Simulation summary

Ru5Ta in Cmmm / GGA-PBEsol / conventional cell volume (12 atoms) 168.8 Å³